Computed values

crystal & space group & theory & result \\
\hline
LaMo2B2N & I4/mmm & PET-OMAD-S (machine-learned potential) & volume of the conventional unit cell (Z = 2) 160.2 Å³ \\
CoNi7Si2Ge2 & Pm & r2SCAN meta-GGA & volume of the conventional unit cell 133.1 Å³; number of atoms in the cell 12 \\